{"compound": "rhombohedral Hg2Zn3S3Te2", "space_group": "R3m, no. 160", "method": "r2SCAN+D3(BJ)-ATM", "unit cell volume (hexagonal axes) [Å³]": 754.8, "number of atoms in the cell": 30}
{"compound": "tetragonal V10MnCuSi4", "space_group": "I-42m, no. 121", "method": "DFT-r2SCAN", "unit cell volume [Å³]": 400.5, "number of formula units Z": 2, "volume per atom [Å³]": 12.52}
{"compound": "orthorhombic Ta2O5", "space_group": "Pmmn, no. 59", "method": "MACE-MPA-0+D3(BJ) (machine-learned potential)", "unit cell volume (Z = 2) [Å³]": 196.7}
{"compound": "BeCd3TeS3", "space_group": "Amm2", "method": "DFT-HSE06", "remark": "doubtful: two programs disagree under PBEsol", "unit cell volume (16 atoms) [Å³]": 393.0}